Calculated properties

## CoFeNi₃Pt₃ in P4̄m2
PET-OMat-S (machine-learned potential) results
unit cell volume: 103.3 Å³
number of formula units Z: 1

## FeNbI7 in Cm
r2SCAN+U results
unit cell volume: 812.5 Å³
number of atoms in the cell: 18

## C₆Hf₄O₂Ta₂Ti in P3̄m1
r2SCAN results
unit cell volume: 183.0 Å³
number of formula units Z: 1

## CoGeW in Pnma
r2SCAN results
unit cell volume: 158.6 Å³
number of formula units Z: 4